r2SCAN meta-GGA gives MgSc2N (P63/mmc, no. 194) (remark: metallic, and in good metals electrons carry most of the heat) a Pugh's ratio B/G of 2.03, a longitudinal sound velocity of 6.64 km/s, a S-wave velocity V_S of 3.62 km/s, an average sound speed v_avg of 4.04 km/s, a characteristic Debye temperature Θ of 460 K and a theoretical minimum κ_L of 1.1 W/(m K). r2SCAN+rVV10 predicts that C6H6KNaO7 (P-1) has a Pugh's ratio B/G of 1.79, a longitudinal sound velocity of 4.73 km/s, a S-wave velocity V_S of 2.68 km/s, an average sound speed v_avg of 2.98 km/s, a characteristic Debye temperature Θ of 409 K and a theoretical minimum κ_L of 1.2 W/(m K). r2SCAN+U predicts that cerous phosphate (P6222, no. 180) has a Pugh's ratio B/G of 2.08, a longitudinal sound velocity of 6.36 km/s, a S-wave velocity V_S of 3.45 km/s, an average sound speed v_avg of 3.85 km/s, a characteristic Debye temperature Θ of 455 K and a theoretical minimum κ_L of 1.2 W/(m K). r2SCAN+rVV10 predicts that C18H24CuN2O12 (P-1) has a Pugh's ratio B/G of 2.93, a longitudinal sound velocity of 4.28 km/s, a S-wave velocity V_S of 2.08 km/s, an average sound speed v_avg of 2.33 km/s, a characteristic Debye temperature Θ of 338 K and a theoretical minimum κ_L of 1.1 W/(m K). r2SCAN meta-GGA predicts that InRh2Ca2 (C2/c, no. 15) (remark: metallic, and in good metals electrons carry most of the heat) has a Pugh's ratio B/G of 2.50, a longitudinal sound velocity of 4.25 km/s, a S-wave velocity V_S of 2.17 km/s, an average sound speed v_avg of 2.43 km/s, a characteristic Debye temperature Θ of 258 K and a theoretical minimum κ_L of 0.61 W/(m K). r2SCAN meta-GGA gives AgSr2Ge2Si (Fmmm, no. 69) (remark: metallic, and in good metals electrons carry most of the heat) a Pugh's ratio B/G of 1.36, a longitudinal sound velocity of 4.70 km/s, a S-wave velocity V_S of 2.87 km/s, an average sound speed v_avg of 3.17 km/s, a characteristic Debye temperature Θ of 323 K and a theoretical minimum κ_L of 0.68 W/(m K). r2SCAN meta-GGA predicts that Ta6CaCs2Cl18 (R-3, no. 148) has a Pugh's ratio B/G of 1.59, a longitudinal sound velocity of 2.91 km/s, a S-wave velocity V_S of 1.70 km/s, an average sound speed v_avg of 1.89 km/s, a characteristic Debye temperature Θ of 192 K and a theoretical minimum κ_L of 0.41 W/(m K). r2SCAN meta-GGA gives InFeCu2Se4 (I-42m, no. 121) a Pugh's ratio B/G of 2.99, a longitudinal sound velocity of 4.15 km/s, a S-wave velocity V_S of 2.00 km/s, an average sound speed v_avg of 2.24 km/s, a characteristic Debye temperature Θ of 235 K and a theoretical minimum κ_L of 0.56 W/(m K). r2SCAN meta-GGA predicts that SnFe8Nb3 (P3m1, no. 156) (remark: metallic, and in good metals electrons carry most of the heat) has a Pugh's ratio B/G of 1.93, a longitudinal sound velocity of 5.63 km/s, a S-wave velocity V_S of 3.12 km/s, an average sound speed v_avg of 3.47 km/s, a characteristic Debye temperature Θ of 430 K and a theoretical minimum κ_L of 1.1 W/(m K). r2SCAN meta-GGA gives C36 Laves phase Ni2Mg (remark: metallic, and in good metals electrons carry most of the heat) a Pugh's ratio B/G of 2.02, a longitudinal sound velocity of 6.10 km/s, a S-wave velocity V_S of 3.33 km/s, an average sound speed v_avg of 3.72 km/s, a characteristic Debye temperature Θ of 473 K and a theoretical minimum κ_L of 1.3 W/(m K). r2SCAN meta-GGA gives thallium metaperiodate (I41/a, no. 88) a Pugh's ratio B/G of 3.16, a longitudinal sound velocity of 2.53 km/s, a S-wave velocity V_S of 1.19 km/s, an average sound speed v_avg of 1.34 km/s, a characteristic Debye temperature Θ of 151 K and a theoretical minimum κ_L of 0.39 W/(m K). r2SCAN meta-GGA gives InSc2C MAX phase (remark: metallic, and in good metals electrons carry most of the heat) a Pugh's ratio B/G of 1.47, a longitudinal sound velocity of 5.96 km/s, a S-wave velocity V_S of 3.56 km/s, an average sound speed v_avg of 3.94 km/s, a characteristic Debye temperature Θ of 443 K and a theoretical minimum κ_L of 1.0 W/(m K). r2SCAN meta-GGA gives ZrTaSb (I4/mmm) (remark: metallic, and in good metals electrons carry most of the heat) a Pugh's ratio B/G of 2.96, a longitudinal sound velocity of 4.44 km/s, a S-wave velocity V_S of 2.14 km/s, an average sound speed v_avg of 2.41 km/s, a characteristic Debye temperature Θ of 260 K and a theoretical minimum κ_L of 0.64 W/(m K). r2SCAN+rVV10 gives La4SiTe2Se (P2/m, no. 10) (remark: metallic, and in good metals electrons carry most of the heat) a Pugh's ratio B/G of 1.82, a longitudinal sound velocity of 4.24 km/s, a S-wave velocity V_S of 2.39 km/s, an average sound speed v_avg of 2.66 km/s, a characteristic Debye temperature Θ of 250 K and a theoretical minimum κ_L of 0.50 W/(m K). r2SCAN+rVV10 predicts that CsYCdSe3 (Cmcm) has a Pugh's ratio B/G of 1.51, a longitudinal sound velocity of 3.18 km/s, a S-wave velocity V_S of 1.88 km/s, an average sound speed v_avg of 2.09 km/s, a characteristic Debye temperature Θ of 198 K and a theoretical minimum κ_L of 0.39 W/(m K). r2SCAN meta-GGA predicts that AlIn2Pt3Zr3 (Amm2, no. 38) (remark: metallic, and in good metals electrons carry most of the heat) has a Pugh's ratio B/G of 2.14, a longitudinal sound velocity of 4.75 km/s, a S-wave velocity V_S of 2.55 km/s, an average sound speed v_avg of 2.84 km/s, a characteristic Debye temperature Θ of 317 K and a theoretical minimum κ_L of 0.77 W/(m K).